Al$_2$GeBr$_8$ (C2/m)
functional: r2SCAN+rVV10
nearest neighbours (Al–Br): 2.26 Å
nearest neighbours (Ge–Br): 2.81 Å

Li$_2$SiWO$_6$ (R$\bar{3}$), R$\bar{3}$ chemical order, 100% hetero-pairs
functional: MACE-MPA-0 (machine-learned potential)
volume: 10.8 Å³ per atom